{"compound": "La12Cu5AlSi3Te3S25", "space_group": "No. 1", "method": "rev-vdW-DF2", "magnetic moment [μB per formula unit]": 0.00}
{"compound": "VOF2", "space_group": "No. 99", "method": "HSE06+D3", "magnetic moment [μB per formula unit]": 0.00}